DFT results

KZrSbO5 (C2/c) by optPBE-vdW => volume 16.3 Å³/atom
monoclinic Cs2 Sn2 Te5 (#15), (31-1) facet by r2SCAN+rVV10 => surface energy 0.22 J/m2
benitoite-type KMgP3O9, C-for-O substitution, site 12l at 0.07 0.41 0.12 by r2SCAN with HSE06 band edges => zero phonon line (electron capture at charge 0) 3.85 eV, relaxation energy (electron capture at charge 0) 2.61 eV, mean phonon energy (electron capture at charge 0) 60 meV, classical barrier to nonradiative capture (electron capture at charge 0) 0.15 eV, emission peak if radiative (electron capture at charge 0) 1.24 eV, emission width at 300 K (electron capture at charge 0) 1.03 eV
orthorhombic Al7 Ge1 Sc3 Zn1 (#47) by r2SCAN meta-GGA => magnetic moment 0.00 μB/atom
BiIn2CrO6 (R3) by r2SCAN+U => mean spins with what they induce (Cr) 3 μB
double perovskite Sr2FeSbO6 (#14), temperature: 300 by r2SCAN+U (remark: without scattering by spins) => lattice thermal conductivity in its best direction at 300 K by the Boltzmann equation in r2SCAN+U 3.38 W/(m K), mean lattice thermal conductivity with one isotope of each element at 300 K by the Boltzmann equation in r2SCAN+U 2.96 W/(m K), lattice thermal conductivity along a at 300 K by the Boltzmann equation in r2SCAN+U 2.93 W/(m K), lattice thermal conductivity along b at 300 K by the Boltzmann equation in r2SCAN+U 3.38 W/(m K), lattice thermal conductivity along c at 300 K by the Boltzmann equation in r2SCAN+U 2.56 W/(m K)
orthorhombic B6 Cr2 Nd1 (#71) by r2SCAN meta-GGA => states at the Fermi level per eV per atom of its element (Nd 5d) 0.25, states at the Fermi level per eV per atom of its element (Cr 3d) 1.02, states at the Fermi level per eV per atom of its element (B 2p) 0.092
BaMg2AgIn (I4mm) by DFT (PBEsol) => lowest optical phonon at the zone centre (negative if imaginary) 72.29 cm⁻¹
hexagonal Ga1 Mg1 Y1 (#189) by r2SCAN meta-GGA => plasma frequency 1.50 eV, rms Fermi velocity 4.41 ×10⁵ m/s, resistivity times mean free path 103 ×10⁻¹⁶ Ω m², lowest plasma frequency 1.11 eV, highest plasma frequency 2.06 eV, resistivity times mean free path along best axis 57.3 ×10⁻¹⁶ Ω m²
cubic Al(111)/orthorhombic K2SO4(001) interface by r2SCAN+rVV10 (remark: this method failed a lab check: work of separation) => work of separation 0.299 J/m²
monoclinic Al2 Hf3 Zn4 (#12) by r2SCAN meta-GGA => absorption of a small sphere in water (400 to 700 nm) 14 μm²/μm³, absorption of a small sphere in water (700 to 1350 nm) 5.6 μm²/μm³
trigonal Ca1 Cl6 Cs1 Pm1 (#163) by r2SCAN+rVV10 => electron density of states mass 17 m_e, effective density of conduction states at 300 K 1.8e+21 per cm³, distance to the next conduction band 0.00 eV, hole mass 6.2 m_e, hole density of states mass 9.5 m_e, effective density of valence states at 300 K 7.4e+20 per cm³
Hg2CdTe2Se (Cmc21) by r2SCAN + SOC (remark: The undoped crystal's own electrons and holes change the coefficient by 10 μV/K or more up to 10¹⁹ per cm³ at 300 K, up to 10²⁰ at 600 K and up to 10²⁰ at 900 K, and the second set's often at heavier doping and lower temperature too. Those values, of which some even have their sign reversed, hang on the gap, and on giving electrons and holes the same relaxation time. r2SCAN can close a real gap. HSE06 gives these bands a gap of 0.25 eV) => undoped Seebeck coefficient (c, 300 K) -92 μV/K, undoped Seebeck coefficient (c, 600 K) -87 μV/K, undoped Seebeck coefficient (c, 900 K) -84 μV/K
Al2SnTe (I-42d), (110) surface, ending in Al2SnTe over Al2SnTe by r2SCAN+rVV10 => outer atoms move out from slab middle (Sn) 0.51 Å, outer atoms move out from slab middle (Te) 0.05 Å
tetragonal Ba1 Bi1 F1 Mg1 (#129), Bi-on-F antisite defect by HSE06 hybrid DFT (remark: further charges may be stable) => transition level above valence band (+2/0) 0.47 eV, transition level below conduction band (+2/0) 1.03 eV, transition level above valence band (0/-1) 1.21 eV, transition level below conduction band (0/-1) 0.29 eV
cubic Hf4 P1 Rh12 (#229) by r2SCAN meta-GGA => states at the Fermi level per eV per atom of its element (Hf 5d) 0.30, states at the Fermi level per eV per atom of its element (Rh 4d) 0.84, states at the Fermi level per eV per atom of its element (P 3p) 0.072